{"formula": "Rh2ScGe2", "sg": "I4/mmm", "xc": "HSE06", "N(E) within ~0.4 eV of EF [states/eV per atom]": 0.339}
{"formula": "AgF", "sg": "P21/m", "xc": "r²SCAN", "L* value": 47, "a* value": 0.00, "b* (CIELAB color)": 2, "CIELAB chroma": 2}
{"formula": "Ni12Yb2P7", "sg": "P-6", "xc": "LDA", "local spin moment on Ni [μ_B]": 0.00}
{"formula": "Sn4In3", "sg": "I4/mmm", "xc": "r²SCAN", "width of the hyperbolic region [eV]": 0.00, "mean imaginary part of the interband dielectric function from 800 to 2500 nm": 70}
{"formula": "Sn2Te3", "sg": "P-1", "xc": "r²SCAN+rVV10", "elastic constant C45 [GPa]": 0.3, "elastic constant C46 [GPa]": 0.9, "elastic constant C56 [GPa]": -3.5}
{"formula": "GaZn2PN4", "sg": "I-4", "xc": "r²SCANh", "theoretical Eg^dir [eV]": 4.24, "theoretical band gap with SOC [eV]": 3.71, "density ρ [g/cm3]": 5.66, "decomposition energy ΔEd (compound minus competing phases) [meV atom⁻¹]": 14}
{"formula": "SnS", "sg": "P4/m", "xc": "r²SCAN + spin-orbit coupling", "spin splitting ΔEVB [meV]": 0.00, "valence-band linear Rashba/Dresselhaus spin-splitting coefficient [eV Å]": 0.00, "CB spin splitting [meV]": 0.00, "spin-splitting strength α in the conduction band [eV Å]": 0.00}
{"formula": "Ni3Sb", "sg": "I4/mmm", "xc": "GGA-PBEsol", "N(E) within ~0.2 eV of EF [states/eV per atom]": 0.750, "Fermi-surface average of vF [10⁵ m/s]": 3.912, "G_VRH [GPa]": 59.79, "modulus of elasticity (Hill average) [GPa]": 162.7, "C11 [GPa]": 263.4, "C12 [GPa]": 147.9}